Calculated properties

| Crystal | Symmetry | Functional | Bulk modulus [GPa] |
|---|---|---|---|
| LaPd4Te2 | P4_2/mnm, no. 136 | DFT (r2SCAN) | 113 |
| VMoB2 | Amm2, no. 38 | DFT (r2SCAN) | 307 |
| CaZn2(AsO4)2 | P-1, no. 2 | DFT (r2SCAN) | 59 |
| Mg2Pd2Sn | P4/mbm, no. 127 | DFT (r2SCAN) | 91 |
| SrMn2GaGe | I4mm, no. 107 | DFT (r2SCAN) | 59 |
| C6H8O4Zn | P-1, no. 2 | r²SCAN+rVV10 | 21 |
| Mg2CdZnO4 | I-42m, no. 121 | DFT (r2SCAN) | 125 |
| Nb10Ga6C | P-31m, no. 162 | DFT (r2SCAN) | 181 |